Task: estimate the r2SCAN meta-GGA result for AlVO4 (P-1).
Answer: elastic constant (C45) 0.3 GPa, elastic constant (C46) 1.2 GPa and elastic constant (C56) -8.5 GPa

Q: What does r2SCAN meta-GGA give for Ga5Ag3Ba2 (P-4m2)?
A: The colour CIELAB (L*) is 81, the colour CIELAB (a*) is 1, the colour CIELAB (b*) is 2 and the colour CIELAB (C*) is 2.

Task: estimate the r²SCAN+rVV10 result for Y8Pt3PTe4 (R-3m).
Answer: unscreened plasma energy of free electrons 2.10 eV, least unscreened plasma energy over polarisations 1.77 eV, lowest plasmon 14.68 eV, sunlight absorbed by an opaque piece 60 %, daylight through a 10 nm film 59 % and width of hyperbolic range 0.00 eV

Q: What does HSE06 + SOC give for Bi4Mg5Sr (P-3m1)?
A: The undoped conductivity over relaxation time (300 K) is 1.4 ×10¹⁸ per Ω m s, the undoped conductivity over relaxation time (600 K) is 4.3 ×10¹⁸ per Ω m s and the undoped conductivity over relaxation time (900 K) is 8.1 ×10¹⁸ per Ω m s.

Task: estimate the r²SCAN+U shifted to the HSE06 gap result for NaFe2Mo2O8(OH)·H2O (Cm).
Answer: calculated onset above band gap 0.15 eV, onset of direct absorption at 10 per μm 4.15 eV, direct absorption at 589 nm 0.00 per μm and efficiency of an ideal solar cell 0.5 μm thick by direct absorption 4.9 %

Task: estimate the r2SCAN meta-GGA result for Ni2Co3Mo3 (Pmm2) (keeping the Mo3Co3Pt2 lattice).
Answer: density of states within about 0.2 eV of the Fermi level 0.919 states/eV per atom, spin polarisation near the Fermi level -22.33 % and largest spin moment on one atom 2.090 μB

Task: estimate the r2SCAN meta-GGA result for A15 Mo3Si (Pm-3n).
Answer: superconducting temperature at other mu star (0.10) 1.6 K and superconducting temperature at other mu star (0.16) 0.29 K

Task: estimate the r2SCAN meta-GGA result for TaGd3O7 (Cmcm).
Answer: elastic constant (C11) 291 GPa, elastic constant (C12) 95.0 GPa, elastic constant (C13) 123 GPa, elastic constant (C22) 208 GPa, elastic constant (C23) 63.8 GPa and elastic constant (C33) 299 GPa